{"compound": "IrTe2/Si (111) interface", "method": "r2SCAN with HSE06 band edges", "remark": "this method failed its lab check", "Schottky barrier to the conduction band [eV]": 0.37, "Schottky barrier to the valence band [eV]": 0.75}
{"compound": "orthorhombic SrNi5Sb3", "space_group": "Cmcm", "method": "DFT (r2SCAN)", "ħω_p (intraband, unscreened) [eV]": 2.81, "lowest unscreened intraband plasma energy over electric-field directions [eV]": 2.27, "lowest plasmon energy [eV]": 15.07, "−Re(ε)/Im(ε) at a wavelength of 633 nm": 0.36, "percentage of solar radiation absorbed by an opaque slab [%]": 43, "T_lum (film thickness 10 nm) [%]": 37}
{"compound": "PdCoO2 (0001) on top of CdAs2 (110)", "method": "r2SCAN+rVV10", "remark": "this method failed a lab check: work of separation", "ideal work of separation [J m⁻²]": 3.25}
{"compound": "orthorhombic OsSiAsP", "space_group": "Pnma", "system": "(100)-oriented surface", "method": "DFT (r2SCAN)", "surface ionisation energy [eV]": 5.10}
{"compound": "orthorhombic Ti5Pt6Cu", "space_group": "Immm", "method": "DFT (r2SCAN)", "bare plasma frequency ω_pl [eV]": 2.63, "Fermi-surface rms average of v_F [×10⁵ m/s]": 2.63, "figure of merit ρ_0λ [×10⁻¹⁶ Ω m²]": 23.5, "smallest principal plasma frequency [eV]": 2.20, "maximum Drude plasma frequency [eV]": 3.05, "resistivity–mean free path product along the best axis [×10⁻¹⁶ Ω m²]": 16.8}
{"compound": "tetragonal Lu2RuO6", "space_group": "I4/mmm", "method": "DFT (r2SCAN)", "remark": "the magnetic order is undecided", "magnetic moment per atom [μB/atom]": 0.00}
{"compound": "LiVP2Se6", "space_group": "C2", "method": "r2SCAN+rVV10", "calculated smallest direct gap [eV]": 0.31}
{"compound": "ZnO", "method": "DFT (r2SCAN)", "average lattice thermal conductivity at 300 K [W m⁻¹ K⁻¹]": 52.78, "κ_L (⊥ c, 300 K) [W m⁻¹ K⁻¹]": 51.15, "lattice contribution to the c-axis thermal conductivity at 300 K [W m⁻¹ K⁻¹]": 56.05, "average lattice thermal conductivity of the isotopically pure crystal at 300 K [W m⁻¹ K⁻¹]": 58.78, "measured": "thermal conductivity = 60 W/(m K) (wurtzite, 300 K), thermal conductivity = 60 W/(m K) (wurtzite, in the basal plane), thermal conductivity = 54 W/(m K) (single crystal, along c, 300 K)"}
{"compound": "monoclinic Mg4PdAu5", "space_group": "C2/m", "method": "DFT (r2SCAN)", "Fermi-level density of states g(E_F) in the presence of SOC [per eV per atom]": 0.30}
{"compound": "monoclinic ordered Hf0.5Ti0.5NbO4", "space_group": "P2/m", "method": "hybrid DFT (HSE06)", "maximum local spin moment [μ_B]": 0.804}
{"compound": "monoclinic NaUSiO5", "space_group": "C2/c", "method": "hybrid DFT (HSE06)", "calculated electronic band gap [eV]": 3.97}
{"compound": "MnNiCuIn", "space_group": "F-43m", "method": "r2SCAN+SOC", "orbital moment μ_L of Mn for spins parallel to the a axis [μ_B]": 0.009, "orbital moment μ_L of Ni for spins parallel to the a axis [μ_B]": 0.023, "orbital moment μ_L of Cu for spins parallel to the a axis [μ_B]": 0.004}
{"compound": "monoclinic Y6SiAs2Te3", "space_group": "C2/m", "method": "r2SCAN+rVV10", "incompressibility [GPa]": 73}
{"compound": "tetragonal Bi2AuO5", "space_group": "P4/ncc", "method": "DFT (r2SCAN)", "calculated electronic band gap [eV]": 0.00}
{"compound": "Ni13Rh2", "space_group": "P-1", "method": "DFT (r2SCAN)", "magnetic moment at the Rh site [μ_B]": 0.79}
{"compound": "Ru (0001) on top of CaCN2 (01-12)", "method": "r2SCAN+rVV10", "remark": "this method failed a lab check: work of separation", "ideal work of separation [J m⁻²]": 0.99}
{"compound": "hexagonal Ti2WB6", "space_group": "P6/mmm", "method": "DFT (r2SCAN)", "ħω_p (intraband, unscreened) [eV]": 6.34, "lowest plasmon energy [eV]": 23.95, "−Re(ε)/Im(ε) at a wavelength of 633 nm": 0.45, "percentage of solar radiation absorbed by an opaque slab [%]": 34, "T_lum (film thickness 10 nm) [%]": 28, "spectral extent of optical hyperbolicity [eV]": 0.00}
{"compound": "orthorhombic Tl2PbBr4", "space_group": "Pbam", "method": "r2SCAN+rVV10", "calculated smallest direct gap [eV]": 3.06, "calculated band gap with SOC [eV]": 2.46}
{"compound": "rhombohedral LiBa3TaO6", "space_group": "R-3c", "method": "DFT (r2SCAN)", "energy separation ΔE to the next valence band [eV]": 0.00}
{"compound": "trigonal MnNiTe2O8", "space_group": "P-3m1", "method": "rev-vdW-DF2+U+SOC", "magnetic moment per atom [μB/atom]": 0.25}
{"compound": "tetragonal ordered Mg0.6Zn0.4", "space_group": "P42/mnm", "method": "DFT (r2SCAN)", "product of resistivity and electron mean free path along the least favourable axis [×10⁻¹⁶ Ω m²]": 13.4}
{"compound": "hexagonal Ba2AgCuSb2", "space_group": "P-6m2", "system": "using the Ba2AgCuAs2 cell parameters", "method": "hybrid DFT (HSE06)", "lowest Γ-point phonon frequency excluding acoustic modes (imaginary reported as negative) [cm⁻¹]": 52.27}
{"compound": "tetragonal Ag2Au2Sn", "space_group": "P4/mbm", "method": "DFT (r2SCAN)", "ħω_p (intraband, unscreened) [eV]": 6.30, "lowest unscreened intraband plasma energy over electric-field directions [eV]": 6.15, "lowest plasmon energy [eV]": 10.71, "−Re(ε)/Im(ε) at a wavelength of 633 nm": 1.5, "percentage of solar radiation absorbed by an opaque slab [%]": 20, "T_lum (film thickness 10 nm) [%]": 29}
{"compound": "glassy Hf–Ta–O (22.6 at.% Hf, 9.2 at.% Ta and 68.2 at.% O)", "method": "r2SCAN+rVV10", "remark": "a learned potential made the glass", "mass density ρ_m [g/cm³]": 9.100, "Young modulus [GPa]": 142.437, "average cation CN": 6.385, "avg. bond length [Å]": 2.074, "formation energy relative to the pure elements [eV atom⁻¹]": -3.507}
{"compound": "monoclinic ordered Ti3Te0.5S0.5", "space_group": "C2/m", "system": "SL with (m, n) = (2, 2)", "method": "DFT (r2SCAN)", "cell volume per atom [Å³ per atom]": 16.7}
{"compound": "orthorhombic Ca4Ga3Ge", "space_group": "Pmm2", "method": "DFT (r2SCAN)", "ħω_p (intraband, unscreened) [eV]": 2.99, "lowest unscreened intraband plasma energy over electric-field directions [eV]": 1.85, "lowest plasmon energy [eV]": 12.37, "percentage of solar radiation absorbed by an opaque slab [%]": 53, "T_lum (film thickness 10 nm) [%]": 30, "spectral extent of optical hyperbolicity [eV]": 0.15}
{"compound": "monoclinic Li3HfV2Se6", "space_group": "C2/m", "method": "DFT (r2SCAN)", "b-axis hole mass m_h,b [m_0]": 1.9, "hole effective mass at 11° from the a axis [m_0]": 2.4, "effective hole mass along a direction tilted 11° from the normal to the a–b plane [m_0]": 6.8}
{"compound": "monoclinic Li2ZnGeS4", "space_group": "Pc", "system": "300 K", "method": "DFT (r2SCAN)", "third-order force as a percentage of the second-order force for classical thermal displacements": 20, "percent 4-phonon contribution to τ⁻¹ of heat-carrying phonons": 10, "percentage contribution of tunneling to thermal conductivity": 2}
{"compound": "tetragonal Al2SiTe", "space_group": "I-42d", "system": "Mg_{Al} defect, at the defect's most favorable μ limit", "method": "r2SCAN+rVV10 with HSE06 band edges", "remark": "further charges may be stable", "ΔH_f (E_F = E_VBM + E_g/2) [eV]": 1.57}
{"compound": "orthorhombic Sc2W3O12", "system": "W_{i} defect", "method": "r2SCAN with HSE06 band edges", "remark": "further charges may be stable", "no. of unpaired electrons for defect charge -1": 1}
{"compound": "Ti3Zn3N", "space_group": "Fd-3m", "method": "DFT (r2SCAN)", "remark": "without LO-TO splitting", "highest optical phonon frequency at Γ [cm⁻¹]": 546}
{"compound": "Sr4BiNTe", "space_group": "I4mm", "system": "holes", "method": "HSE06+SOC", "Seebeck coefficient α for a doping density of 1e+18/cm³ at 600 K [μV/K]": 497, "Seebeck coefficient α for a doping density of 1e+19/cm³ at 600 K [μV/K]": 304, "Seebeck coefficient α for a doping density of 1e+20/cm³ at 600 K [μV/K]": 146, "Seebeck coefficient α for a doping density of 1e+21/cm³ at 600 K [μV/K]": 44}